DFT-PBEsol gives Ti2Ru in P4/mmm, no. 123 an intrinsic resistivity at 300 K of 40.6 μΩ-cm.
DFT (r2SCAN) gives CsCl-type TiFe an intrinsic resistivity at 300 K of 6.8 μΩ-cm. Measurements on it find a resistivity of 16.7 μΩ cm (CsCl type, 298 K, residual resistivity ratio 8).
DFT-PBEsol gives ZrPt2Ag in I4/mmm an intrinsic resistivity at 300 K of 8.9 μΩ-cm.
DFT (r2SCAN) gives Ta2NbIn in P4/mmm, no. 123 (cell parameters taken from Zr2NbIn) an intrinsic resistivity at 300 K of 50.6 μΩ-cm.
DFT (r2SCAN) gives Ti4NiZn in P4/mmm an intrinsic resistivity at 300 K of 46.0 μΩ-cm.
DFT-PBEsol gives MoAs in P-6m2, no. 187 (under uniaxial strain of -3% in the [0001] direction) an intrinsic resistivity at 300 K of 12.9 μΩ-cm.
DFT (r2SCAN) predicts that hexagonal close-packed Ti has an intrinsic resistivity at 300 K of 47.0 μΩ-cm. As measured, it has a resistivity of 42 μΩ cm (α, hcp, 293 K).
DFT-PBEsol gives IrAl in Pm (on the lattice of AgAl) an intrinsic resistivity at 300 K of 49.3 μΩ-cm.